DFT results

Calculations on BiOCl on PtSeS with r2SCAN+rVV10 yield a binding energy between the layers of 12.5 meV/Å², a vertical distance between the layers of 3.31 angstrom and an interface dipole potential step of -0.146 eV.
With r2SCAN+rVV10, we obtain for a vertical PtTeSe/PdS2 heterostructure of monolayers a binding energy between the layers of 16.38 meV/Å², a vertical distance between the layers of 3.195 angstrom and an interface dipole potential step of 0.152 eV.
Calculations on a vertical Mo0.25W0.75S2/PtSSe heterostructure of monolayers with r2SCAN+rVV10 yield a binding energy between the layers of 16.04 meV/Å², a vertical distance between the layers of 3.438 angstrom and an interface dipole potential step of 0.034 eV.
Calculations on a vertical PtSSe/WSeTe heterostructure of monolayers with r2SCAN+rVV10 yield a binding energy between the layers of 16.11 meV/Å², a vertical distance between the layers of 3.695 angstrom and an interface dipole potential step of 0.155 eV.
Calculations on Mg(OH)2 on WSSe with r2SCAN+rVV10 yield a binding energy between the layers of 15.1 meV/Å², a vertical distance between the layers of 2.48 angstrom and an interface dipole potential step of -0.154 eV.
Calculations on In2Se3-tet on MoTe2 with r2SCAN+rVV10 yield a binding energy between the layers of 14.3 meV/Å², a vertical distance between the layers of 3.69 angstrom and an interface dipole potential step of 0.0475 eV.
With r2SCAN+rVV10, we obtain for a vertical InOCl/Bi2Se3 heterostructure of monolayers a binding energy between the layers of 9.88 meV/Å² and a vertical distance between the layers of 3.34 angstrom.
With r2SCAN+rVV10, we obtain for a vertical PtSe2/MoSSe heterostructure of monolayers a binding energy between the layers of 16.1 meV/Å², a vertical distance between the layers of 3.51 angstrom and an interface dipole potential step of 0.0806 eV.